r2SCAN run on monoclinic Fe3Mn2 (space group #15) finished: resistivity times mean free path along worst axis = 13.4 ×10⁻¹⁶ Ω m², spin polarisation of current = 83 %
r2SCAN run on orthorhombic Cu2YCa (space group #38) finished: resistivity times mean free path along worst axis = 26.1 ×10⁻¹⁶ Ω m²
r2SCAN run on orthorhombic Ga4Mg4Sr3 (space group #71) finished: resistivity times mean free path along worst axis = 23.5 ×10⁻¹⁶ Ω m²
r2SCAN run on trigonal ZrHfCTe (space group #164) finished: resistivity times mean free path along worst axis = 40.1 ×10⁻¹⁶ Ω m²
r2SCAN run on orthorhombic Zn3Pd2Ca3 (space group #63) finished: resistivity times mean free path along worst axis = 29.1 ×10⁻¹⁶ Ω m²
r2SCAN run on trigonal Zn2Pd2ZrSc (space group #164) finished: resistivity times mean free path along worst axis = 14.1 ×10⁻¹⁶ Ω m²
r2SCAN run on rhombohedral Al4Pd3Ir (space group #146) finished: resistivity times mean free path along worst axis = 17.4 ×10⁻¹⁶ Ω m²
r2SCAN run on hexagonal Ni3SrSi2 (space group #194) finished: resistivity times mean free path along worst axis = 315 ×10⁻¹⁶ Ω m²
r2SCAN run on tetragonal Ru2ZrSc3 (space group #123) finished: resistivity times mean free path along worst axis = 19.4 ×10⁻¹⁶ Ω m²
r2SCAN run on orthorhombic Al3ZnNb12 (space group #47) finished: resistivity times mean free path along worst axis = 11.3 ×10⁻¹⁶ Ω m²
r2SCAN run on monoclinic TaZr2 (space group #12) finished: resistivity times mean free path along worst axis = 22.1 ×10⁻¹⁶ Ω m²
r2SCAN run on rhombohedral Al8Fe9Y2 (space group #166) finished: resistivity times mean free path along worst axis = 34.7 ×10⁻¹⁶ Ω m², spin polarisation of current = 64 %
r2SCAN run on monoclinic Zn2Au4Ag5 (space group #10) finished: resistivity times mean free path along worst axis = 17.6 ×10⁻¹⁶ Ω m²
r²SCAN+rVV10 run on rhombohedral AlCuCaSr (space group #160) finished: resistivity times mean free path along worst axis = 18.5 ×10⁻¹⁶ Ω m², spin polarisation of current = 20 %
r2SCAN run on tetragonal Rh2YP2 (space group #129) finished: resistivity times mean free path along worst axis = 26.7 ×10⁻¹⁶ Ω m²
r²SCAN+rVV10 run on monoclinic ZrScSr2As4 (space group #10) finished: resistivity times mean free path along worst axis = 52.6 ×10⁻¹⁶ Ω m²
r2SCAN run on tetragonal Pd3MnCa2As4 (space group #115) finished: resistivity times mean free path along worst axis = 65.3 ×10⁻¹⁶ Ω m²
r2SCAN run on tetragonal In4Ti2Sc (space group #139) finished: resistivity times mean free path along worst axis = 24.8 ×10⁻¹⁶ Ω m²
r2SCAN run on tetragonal InPdMg4 (space group #140) finished: resistivity times mean free path along worst axis = 16.4 ×10⁻¹⁶ Ω m²
r2SCAN run on SrPdZn (space group P-6m2) finished: resistivity times mean free path along worst axis = 22.0 ×10⁻¹⁶ Ω m²
r2SCAN run on tetragonal Al3Cu2Fe (space group #123) finished: resistivity times mean free path along worst axis = 44.4 ×10⁻¹⁶ Ω m²
r2SCAN run on orthorhombic SnAlBa (space group #62) finished: resistivity times mean free path along worst axis = 78.3 ×10⁻¹⁶ Ω m²
r2SCAN run on hexagonal Co3ErB2 (space group #191) finished: resistivity times mean free path along worst axis = 25.4 ×10⁻¹⁶ Ω m², spin polarisation of current = 20 %
r2SCAN run on tetragonal In6LaCa (space group #123) finished: resistivity times mean free path along worst axis = 13.5 ×10⁻¹⁶ Ω m²
r²SCAN+rVV10 run on monoclinic TaZr2Se6 (space group #12) finished: resistivity times mean free path along worst axis = 194 ×10⁻¹⁶ Ω m²
r2SCAN run on RhInGa (space group Pnma) finished: resistivity times mean free path along worst axis = 23.5 ×10⁻¹⁶ Ω m²
r2SCAN run on hexagonal Co2Y2Te (space group #194) finished: resistivity times mean free path along worst axis = 773 ×10⁻¹⁶ Ω m²
r²SCAN+rVV10 run on monoclinic Sn6PSe3S2 (space group #12) finished: resistivity times mean free path along worst axis = 29.2 ×10⁻¹⁶ Ω m²
r2SCAN run on monoclinic AlCu3Pt6 (space group #11) finished: resistivity times mean free path along worst axis = 22.3 ×10⁻¹⁶ Ω m²
r2SCAN run on orthorhombic Al3Zn2Y3 (space group #63) finished: resistivity times mean free path along worst axis = 39.5 ×10⁻¹⁶ Ω m², spin polarisation of current = 3 %
r2SCAN run on monoclinic RhMg2GeSi (space group #12) finished: resistivity times mean free path along worst axis = 34.7 ×10⁻¹⁶ Ω m²
r2SCAN run on Ti3ZnIn (space group C2/m) finished: resistivity times mean free path along worst axis = 63.2 ×10⁻¹⁶ Ω m²